Simulation summary

Ca2ScSbO6 [P2_1/c, no. 14] / r2SCAN meta-GGA / wave-like tunneling fraction of the lattice thermal conductivity at 300 K from the Boltzmann transport equation with r2SCAN 8 % / κL anisotropy (max/min) at 300 K from the r²SCAN phonon BTE 1.10 / minimum principal component of κph(300 K) from the BTE at the r²SCAN level 6.70 W m⁻¹ K⁻¹ / mean relative phonon linewidth at 300 K (r2SCAN) 1.8 % / r2SCAN Boltzmann-transport lattice thermal conductivity κl along the best-conducting direction at 300 K 7.37 W m⁻¹ K⁻¹ / phonon mean-free-path at a normalised accumulated thermal conductivity of 0.5 at 300 K (Peierls–Boltzmann equation, r²SCAN) 44.9 nm